First-principles data

We ran HSE06+SOC on the AlP/GaP heterojunction (substrate: Al<sub>0.25</sub>Ga<sub>0.75</sub>P(001)) and found that its conduction band offset (GaP relative to AlP) is 0.591 eV, its valence band offset (AlP relative to GaP) is -0.606 eV, its calculated band gap of AlP is 2.216 eV and its calculated band gap of GaP is 2.200 eV. As measured, the interface of AlP with GaP (zincblende) has a valence band offset of 0.55 eV (GaP's edge is the higher).

When GaAs0.5P0.5/GaAs on GaAs(001) is calculated with HSE06+SOC, the conduction band offset (GaAs relative to GaAs<sub>0.5</sub>P<sub>0.5</sub>) is -0.287 eV, the valence band offset (GaAs<sub>0.5</sub>P<sub>0.5</sub> relative to GaAs) is -0.143 eV, the calculated band gap of GaAs<sub>0.5</sub>P<sub>0.5</sub> is 1.734 eV and the calculated band gap of GaAs is 1.304 eV.